Computed values

KBiS2 in R-3m, S vacancy / r2SCAN+rVV10 with HSE06 band edges (remark: further charges may be stable) / zero phonon line (hole capture at charge 0): 1.40 eV / relaxation energy (hole capture at charge 0): 0.55 eV / mean phonon energy (hole capture at charge 0): 17 meV / lower bound on the Huang Rhys factor (hole capture at charge 0): 32.1 / classical barrier to nonradiative capture (hole capture at charge 0): 0.33 eV / emission peak if radiative (hole capture at charge 0): 0.85 eV